With r2SCAN, we obtain for TiRh₃/3C-SiC(001) an areal energy density of the interface of 1.49 J/m². With r2SCAN, we obtain for Hf on H-terminated diamond(110) an areal energy density of the interface of 1.01 J/m². Calculations on MgCu₂/AlGaN₂(000-1) with r2SCAN yield an areal energy density of the interface of 1.40 J/m². With r2SCAN, we obtain for IrSi/ZnS(001) an areal energy density of the interface of 1.86 J/m². With r2SCAN, we obtain for LaIr₂/BP(001) an areal energy density of the interface of 0.46 J/m². With r2SCAN, we obtain for Nb2Se on InGaAs2(110) an areal energy density of the interface of 0.53 J/m². Calculations on LaZn/InAlAs₂(001) with r2SCAN yield an areal energy density of the interface of -1.69 J/m². With r2SCAN, we obtain for Cu/ZnSe(001) an areal energy density of the interface of 1.17 J/m². With r2SCAN, we obtain for RhAs/6H-SiC(000-1) an areal energy density of the interface of 1.09 J/m². Calculations on Y3Si5 on Si(111), with segregated Ga with r2SCAN yield an areal energy density of the interface of 0.20 J/m². With r2SCAN, we obtain for α-FeSi₂/N-terminated diamond(001) an areal energy density of the interface of 2.38 J/m². With r2SCAN, we obtain for MoNi₄/Si(001) an areal energy density of the interface of -0.25 J/m². With r2SCAN, we obtain for Mo₂B/Ge(111) an areal energy density of the interface of 1.41 J/m². Calculations on Ba/H-terminated diamond(110) with r2SCAN yield an areal energy density of the interface of -0.53 J/m². Calculations on Re/H-terminated diamond(001) with r2SCAN yield an areal energy density of the interface of 3.19 J/m². With r2SCAN, we obtain for Al/diamond(001) an areal energy density of the interface of 3.42 J/m².